Computed values

formula & space group & functional & remark & result \\
\hline
Sr6Al2Sn & Immm, #71 & DFT-r2SCAN & - & hull distance 82 meV/atom; cohesive energy of the solid 2.64 eV per atom; total DOS at the Fermi energy 0.50 per eV per atom; bare Sommerfeld coefficient 10.71 mJ/(mol K²); ρ_calc 3.28 g/cc; formation energy E_f calculated with spin–orbit coupling (SOC) -0.286 eV per atom \\
Y2ZnAl & Fm-3m, #225 & DFT-r2SCAN & - & hull distance 5 meV/atom; cohesive energy of the solid 3.75 eV per atom; total DOS at the Fermi energy 0.56 per eV per atom; bare Sommerfeld coefficient 5.24 mJ/(mol K²); ρ_calc 4.85 g/cc \\
ZrTaCo2 & P2_1/m, #11 & DFT-r2SCAN & - & hull distance 85 meV/atom; cohesive energy of the solid 5.95 eV per atom; total DOS at the Fermi energy 0.69 per eV per atom; bare Sommerfeld coefficient 6.52 mJ/(mol K²); ρ_calc 10.64 g/cc; formation energy E_f calculated with spin–orbit coupling (SOC) -0.183 eV per atom \\
TmPt2Si & Pnma & DFT-r2SCAN & 4f levels left out & hull distance 0.0 meV/atom; total DOS at the Fermi energy 0.34 per eV per atom; bare Sommerfeld coefficient 3.24 mJ/(mol K²); ρ_calc 14.36 g/cc; formation energy E_f calculated with spin–orbit coupling (SOC) -1.249 eV per atom \\